DFT results

formula & space group & theory & remark & result \\
\hline
NaTeI$_{4}$ & I$\bar{4}$m2 & r2SCAN+rVV10 & - & wavelength (dip in reflectance) 420 nm; reflectance (dip in reflectance) 34 % \\
Y2Cu4AgGa3 & P-4m2 & r2SCAN & - & electrons per atom (filled shells, Ga 4s) 1.3; band centre from the Fermi level (filled shells, Ga 4s) -6.69 eV; electrons per atom (filled shells, Ga 4p) 2.7; band centre from the Fermi level (filled shells, Ga 4p) -2.69 eV \\
Ag$_{2}$GeSeS$_{2}$ & Cmc2$_{1}$ & r2SCAN + spin-orbit coupling & The undoped crystal's own electrons and holes change the coefficient by 10 μV/K or more up to 10¹⁹ per cm³ at 900 K, and the second set's often at heavier doping and lower temperature too. Those values hang on the gap, and on giving electrons and holes the same relaxation time. r2SCAN usually makes a gap too narrow. HSE06 gives these bands a gap of 1.45 eV & undoped conductivity over relaxation time (a, 600 K) 0.0023 ×10¹⁸ per Ω m s; undoped conductivity over relaxation time (a, 900 K) 0.051 ×10¹⁸ per Ω m s; undoped conductivity over relaxation time (b, 600 K) 0.0023 ×10¹⁸ per Ω m s; undoped conductivity over relaxation time (b, 900 K) 0.053 ×10¹⁸ per Ω m s; undoped conductivity over relaxation time (c, 600 K) 0.0036 ×10¹⁸ per Ω m s; undoped conductivity over relaxation time (c, 900 K) 0.087 ×10¹⁸ per Ω m s \\
AgSbSe2 & C2/c & r2SCAN + spin-orbit coupling & - & valence spin splitting 0.00 meV; valence spin splitting coefficient α 0.00 eV Å; conduction spin splitting 0.00 meV; conduction spin splitting coefficient α 0.00 eV Å \\